First-principles data

With r²SCAN, we obtain for Cu2MnHfS4 (I-42m) an electric field gradient Vzz at S of -2.10 ×10²¹ V/m², an EFG asymmetry (S) of 0.45, a modulus of the sulfur nuclear quadrupole coupling e²Qq/h of 3.52 MHz and a frequency of the uppermost S NQR line of 1.82 MHz.
Calculations on BaNbV2O8 (C2/m) with r2SCAN+U yield an electric field gradient Vzz at Ba of -11.4 ×10²¹ V/m², an EFG asymmetry (Ba) of 0.38, a modulus of the barium nuclear quadrupole coupling e²Qq/h of 65.2 MHz, a frequency of the uppermost Ba NQR line of 33.4 MHz, an electric field gradient Vzz at Nb of -5.50 ×10²¹ V/m² and an EFG asymmetry (Nb) of 0.19.
Calculations on Ag14ZnSi (Amm2) with r²SCAN yield an electric field gradient Vzz at Zn of 1.20 ×10²¹ V/m², an EFG asymmetry (Zn) of 0.25, a modulus of the zinc nuclear quadrupole coupling e²Qq/h of 3.53 MHz, a frequency of the uppermost Zn NQR line of 1.05 MHz, an electric field gradient Vzz at Si of -0.78 ×10²¹ V/m² and an EFG asymmetry (Si) of 0.34.
Calculations on Mg2Zn2In3 (Cmmm) with r²SCAN yield an electric field gradient Vzz at Mg of -0.14 ×10²¹ V/m², an EFG asymmetry (Mg) of 0.04, a modulus of the magnesium nuclear quadrupole coupling e²Qq/h of 0.663 MHz, a frequency of the uppermost Mg NQR line of 0.199 MHz, an electric field gradient Vzz at Zn of 5.34 ×10²¹ V/m² and an EFG asymmetry (Zn) of 0.59.
With r²SCAN, we obtain for La2MgAu3Al4 (P-4m2) an electric field gradient Vzz at La of 8.07 ×10²¹ V/m², an EFG asymmetry (La) of 0.14, a modulus of the lanthanum nuclear quadrupole coupling e²Qq/h of 40.2 MHz, a frequency of the uppermost La NQR line of 8.59 MHz, an electric field gradient Vzz at Mg of -1.29 ×10²¹ V/m² and an EFG asymmetry (Mg) of 0.00.
Calculations on Nb2PTe2 (R-3m) with r2SCAN+rVV10 yield an electric field gradient Vzz at Te of -15.9 ×10²¹ V/m² and an EFG asymmetry (Te) of 0.00.
Calculations on LiSr2TcH6 (P-3m1) with r²SCAN yield an electric field gradient Vzz at Li of -0.32 ×10²¹ V/m², an EFG asymmetry (Li) of 0.00, a modulus of the lithium nuclear quadrupole coupling e²Qq/h of 0.305 MHz, a frequency of the uppermost Li NQR line of 0.153 MHz, an electric field gradient Vzz at Sr of 9.45 ×10²¹ V/m² and an EFG asymmetry (Sr) of 0.00.
With r2SCAN+rVV10, we obtain for Ba2Cd3Bi4 (Cmce) an electric field gradient Vzz at Ba of 1.32 ×10²¹ V/m², an EFG asymmetry (Ba) of 0.96, a modulus of the barium nuclear quadrupole coupling e²Qq/h of 7.51 MHz and a frequency of the uppermost Ba NQR line of 4.30 MHz.
Calculations on ScMg2Ru (P4mm) with r²SCAN yield an electric field gradient Vzz at Sc of 2.09 ×10²¹ V/m², an EFG asymmetry (Sc) of 0.00, a modulus of the scandium nuclear quadrupole coupling e²Qq/h of 11.1 MHz, a frequency of the uppermost Sc NQR line of 2.39 MHz, an electric field gradient Vzz at Ru of 7.97 ×10²¹ V/m² and an EFG asymmetry (Ru) of 0.00.
Calculations on LaY3Al2 (Pmc21) with r²SCAN yield an electric field gradient Vzz at La of 17.5 ×10²¹ V/m², an EFG asymmetry (La) of 0.19, a modulus of the lanthanum nuclear quadrupole coupling e²Qq/h of 87.4 MHz and a frequency of the uppermost La NQR line of 18.7 MHz.
With r²SCAN, we obtain for Ca6Ag2AuN (P21/c) an electric field gradient Vzz at Ag of 3.35 ×10²¹ V/m², an EFG asymmetry (Ag) of 0.44, an electric field gradient Vzz at N of 0.52 ×10²¹ V/m², an EFG asymmetry (N) of 0.66, a modulus of the nitrogen nuclear quadrupole coupling e²Qq/h of 0.257 MHz and a frequency of the uppermost N NQR line of 0.235 MHz.
With r2SCAN+U, we obtain for GdNi(SO4)(OH)3 (Pnma) an electric field gradient Vzz at Gd of -29.4 ×10²¹ V/m², an EFG asymmetry (Gd) of 0.09, a modulus of the gadolinium nuclear quadrupole coupling e²Qq/h of 904 MHz, a frequency of the uppermost Gd NQR line of 453 MHz, an electric field gradient Vzz at Ni of 6.10 ×10²¹ V/m² and an EFG asymmetry (Ni) of 0.44.
With r²SCAN, we obtain for Ti3Tc2Ag (P4/mmm) an electric field gradient Vzz at Tc of 4.88 ×10²¹ V/m², an EFG asymmetry (Tc) of 0.00, a modulus of the technetium nuclear quadrupole coupling e²Qq/h of 15.2 MHz, a frequency of the uppermost Tc NQR line of 2.54 MHz, an electric field gradient Vzz at Ag of -8.86 ×10²¹ V/m² and an EFG asymmetry (Ag) of 0.00.
Calculations on Li5NCl2 (R-3m) with r²SCAN yield an electric field gradient Vzz at N of 0.24 ×10²¹ V/m², an EFG asymmetry (N) of 0.00, a modulus of the nitrogen nuclear quadrupole coupling e²Qq/h of 0.119 MHz, a frequency of the uppermost N NQR line of 0.089 MHz, an electric field gradient Vzz at Cl of 0.43 ×10²¹ V/m² and an EFG asymmetry (Cl) of 0.00.
Calculations on monoclinic thorium dicarbide with r²SCAN yield an electric field gradient Vzz at Th of 13.6 ×10²¹ V/m², an EFG asymmetry (Th) of 0.04, a modulus of the thorium nuclear quadrupole coupling e²Qq/h of 1025 MHz, a frequency of the uppermost Th NQR line of 307 MHz, an electric field gradient Vzz at C of -4.62 ×10²¹ V/m² and an EFG asymmetry (C) of 0.29.
With r2SCAN+rVV10, we obtain for AgSe2Cl (P21/c) an electric field gradient Vzz at Ag of 2.68 ×10²¹ V/m², an EFG asymmetry (Ag) of 0.60, an electric field gradient Vzz at Cl of -8.05 ×10²¹ V/m², an EFG asymmetry (Cl) of 0.40, a modulus of the chlorine nuclear quadrupole coupling e²Qq/h of 15.9 MHz and a frequency of the uppermost Cl NQR line of 8.16 MHz.
Calculations on K3Pt2S4 (Cmcm) with r2SCAN+rVV10 yield an electric field gradient Vzz at S of -6.71 ×10²¹ V/m², an EFG asymmetry (S) of 0.72, a modulus of the sulfur nuclear quadrupole coupling e²Qq/h of 11.3 MHz and a frequency of the uppermost S NQR line of 6.11 MHz.
Calculations on Ca2Au3Al4Sn (P-4m2) with r²SCAN yield an electric field gradient Vzz at Ca of 1.65 ×10²¹ V/m², an EFG asymmetry (Ca) of 0.27, a modulus of the calcium nuclear quadrupole coupling e²Qq/h of 1.62 MHz, a frequency of the uppermost Ca NQR line of 0.346 MHz, an electric field gradient Vzz at Sn of -16.2 ×10²¹ V/m² and an EFG asymmetry (Sn) of 0.00.
Calculations on MgRu2Zn (P4mm) with r²SCAN yield an electric field gradient Vzz at Mg of 0.46 ×10²¹ V/m², an EFG asymmetry (Mg) of 0.00, a modulus of the magnesium nuclear quadrupole coupling e²Qq/h of 2.21 MHz, a frequency of the uppermost Mg NQR line of 0.662 MHz, an electric field gradient Vzz at Zn of 2.49 ×10²¹ V/m² and an EFG asymmetry (Zn) of 0.00.
Calculations on La3RhGa3Ge2 (P-62m) with r²SCAN yield an electric field gradient Vzz at La of -4.38 ×10²¹ V/m², an EFG asymmetry (La) of 0.90, a modulus of the lanthanum nuclear quadrupole coupling e²Qq/h of 21.8 MHz, a frequency of the uppermost La NQR line of 4.27 MHz, an electric field gradient Vzz at Rh of 1.36 ×10²¹ V/m² and an EFG asymmetry (Rh) of 0.00.
Calculations on Zr2AgZn16 (R3m) with r²SCAN yield an electric field gradient Vzz at Ag of -1.69 ×10²¹ V/m² and an EFG asymmetry (Ag) of 0.00.
With r²SCAN, we obtain for Cu2HfS3 (C2/m) an electric field gradient Vzz at Hf of -11.3 ×10²¹ V/m², an EFG asymmetry (Hf) of 0.60, a modulus of the hafnium nuclear quadrupole coupling e²Qq/h of 918 MHz and a frequency of the uppermost Hf NQR line of 189 MHz.
Calculations on HoTiSi (P4/nmm) with r²SCAN yield an electric field gradient Vzz at Ti of -0.92 ×10²¹ V/m², an EFG asymmetry (Ti) of 0.00, a modulus of the titanium nuclear quadrupole coupling e²Qq/h of 5.47 MHz, a frequency of the uppermost Ti NQR line of 1.17 MHz, an electric field gradient Vzz at Si of 0.38 ×10²¹ V/m² and an EFG asymmetry (Si) of 0.00.
With r2SCAN+rVV10, we obtain for Rb2KTlBr6 (P21/c) an electric field gradient Vzz at Rb of -1.77 ×10²¹ V/m², an EFG asymmetry (Rb) of 0.37, a modulus of the rubidium nuclear quadrupole coupling e²Qq/h of 5.71 MHz, a frequency of the uppermost Rb NQR line of 2.92 MHz, an electric field gradient Vzz at K of 0.57 ×10²¹ V/m² and an EFG asymmetry (K) of 0.44.